First-principles data

Formula	Space group	System	Method	Result
orthorhombic Y3OsO7	No. 20	Mössbauer hyperfine parameters of 189Os	r²SCAN	Os IS (vs. 189Ir source) -0.17 mm/s
cubic Sr2FeOsO6	No. 225	Mössbauer hyperfine parameters of 189Os	r²SCAN	Os IS (vs. 189Ir source) -0.20 mm/s
trigonal SrBiOsO6	No. 163	Mössbauer hyperfine parameters of 189Os	r²SCAN	Os IS (vs. 189Ir source) -1.40 mm/s
monoclinic TlCuOsO5	No. 15	Mössbauer hyperfine parameters of 189Os	r²SCAN	Os IS (vs. 189Ir source) -1.26 mm/s
cubic Ra2CmOsO6	No. 225	Mössbauer hyperfine parameters of 189Os	r²SCAN	Os IS (vs. 189Ir source) -0.02 mm/s; quadrupole coupling eQV_zz at the Os site 0.00 mm/s
tetragonal OsOCl3	No. 136	Mössbauer hyperfine parameters of 189Os	r2SCAN+rVV10	Os IS (vs. 189Ir source) 0.09 mm/s
monoclinic Y5Os2O12	No. 12	Mössbauer hyperfine parameters of 189Os	r²SCAN	Os IS (vs. 189Ir source) 0.29 mm/s
orthorhombic CsNpOsO6	No. 74	Mössbauer hyperfine parameters of 189Os	r²SCAN	Os IS (vs. 189Ir source) -0.24 mm/s